Simulation summary

r2SCAN+rVV10 shifted to the HSE06 gap gives Fr2 H2 Se1 (C2/c) a direct-transition absorption onset at α = 1 × 10⁴ cm⁻¹ of 3.56 eV, a calculated absorption threshold measured from the band-gap energy of 0.36 eV, a direct-transition absorption onset at α = 10 × 10⁴ cm⁻¹ of 3.85 eV, a direct contribution to the absorption coefficient at 589 nm of 0.00 per μm and an ideal solar cell efficiency η (thickness L = 0.5 μm, direct absorption) of 0.9 %.
r2SCAN with HSE06 band edges gives the point defect Alᵢ in Al4 O7 Sn1 (Pmn2₁) (remark: further charges may be stable) a 0–0 transition energy for hole capture starting from charge state +1 of 2.42 eV, an E_rel (h⁺ capture at q = +1) of 0.98 eV, a mean phonon energy ħω for hole capture at q = +1 of 62 meV, a lower limit of the Huang-Rhys parameter for hole capture at q = +1 of 15.9, a classical hole capture barrier from the configuration coordinate diagram (initial charge +1) of 0.52 eV and a PL peak position for radiative hole capture by the +1 charge state of 1.43 eV.
DFT-r2SCAN gives shandite-type Co₃InSnS₂ (011̄5) (no spin) a surface formation energy of 1.07 J m-2.
DFT-HSE06 gives the point defect Sn_In⁰ (site 3 of 4) in Bi1 In9 Sn2 (P4/mmm) (24-atom cell, from the pure elements) (remark: doubtful: it includes the strain energy of another functional's geometry) an energy of formation of 0.15 eV.
DFT-HSE06 gives Pb2Ga4SiO10 (Fdd2) a calculated smallest direct gap of 5.27 eV and a calculated band gap including spin-orbit coupling of 4.94 eV.
DFT-r2SCAN predicts that HoZn2 (Imma) (remark: 4f levels left out) has a calculated VBM–CBM gap of 0.00 eV.
DFT (LDA) gives As1 Li1 Rh1 Y1 (F4̄3m) a ΔE_f of -0.84 eV atom⁻¹.
DFT (LDA) predicts that C4 Nb2 Si1 Ta1 (P3m1) has a mean density of states in a window of roughly ±0.2 eV centred on E_F of 0.494 states/eV per atom.